Ga3AlO6 (space group P-1), holes by r²SCAN+SOC -> Seebeck coefficient α for a doping density of 1e+18/cm³ at room temperature 738 μV K⁻¹, Seebeck coefficient α for a doping density of 1e+19/cm³ at room temperature 540 μV K⁻¹, Seebeck coefficient α for a doping density of 1e+20/cm³ at room temperature 344 μV K⁻¹, Seebeck coefficient α for a doping density of 1e+21/cm³ at room temperature 159 μV K⁻¹
rhombohedral ZnMn₂SnO₆ (space group R3), ferromagnetic (0001) sheets with alternating magnetization by r²SCAN+rVV10 (remark: doubtful: it includes the strain energy of another functional's geometry) -> total energy relative to the ferromagnetically initialized calculation 22.35 meV per Mn atom